Electrons in CuGaSeS (space group I212121) was studied in HSE06+SOC, where its Seebeck coefficient at 900 K and a carrier concentration of 1e+18 cm⁻³ equals -407 uV/K, its Seebeck coefficient at 900 K and a carrier concentration of 1e+19 cm⁻³ equals -218 uV/K and its Seebeck coefficient at 900 K and a carrier concentration of 1e+20 cm⁻³ equals -81 uV/K. Electrons as charge carriers in rhombohedral BiCaO$_{3}$ (space group R3) was studied in HSE06+SOC, where its Seebeck coefficient at 900 K and a carrier concentration of 1e+18 cm⁻³ equals -788 uV/K, its Seebeck coefficient at 900 K and a carrier concentration of 1e+19 cm⁻³ equals -589 uV/K, its Seebeck coefficient at 900 K and a carrier concentration of 1e+20 cm⁻³ equals -391 uV/K and its Seebeck coefficient at 900 K and a carrier concentration of 1e+21 cm⁻³ equals -193 uV/K. Free holes in monoclinic BiP$_{5}$ (space group P2$_{1}$/m) was studied in r2SCAN+SOC (remark: The undoped crystal's own electrons and holes change the coefficient by 10 μV/K or more up to 10²⁰ per cm³ at 300 K, up to 10²⁰ at 600 K and up to 10²⁰ at 900 K, and the second set's often at heavier doping and lower temperature too. Those values, of which some even have their sign reversed, hang on the overlap, and on giving electrons and holes the same relaxation time. r2SCAN can close a real gap. HSE06 gives these bands no gap), where its Seebeck coefficient at 900 K and a carrier concentration of 1e+18 cm⁻³ equals -3 uV/K, its Seebeck coefficient at 900 K and a carrier concentration of 1e+19 cm⁻³ equals -2 uV/K, its Seebeck coefficient at 900 K and a carrier concentration of 1e+20 cm⁻³ equals 14 uV/K and its Seebeck coefficient at 900 K and a carrier concentration of 1e+21 cm⁻³ equals 53 uV/K. Electrons as charge carriers in hexagonal ordered W$_{0.75}$Mo$_{0.25}$SeS (space group P$\bar{6}$m2) was studied in HSE06+SOC, where its Seebeck coefficient at 900 K and a carrier concentration of 1e+18 cm⁻³ equals -577 uV/K, its Seebeck coefficient at 900 K and a carrier concentration of 1e+19 cm⁻³ equals -411 uV/K, its Seebeck coefficient at 900 K and a carrier concentration of 1e+20 cm⁻³ equals -220 uV/K and its Seebeck coefficient at 900 K and a carrier concentration of 1e+21 cm⁻³ equals -93 uV/K.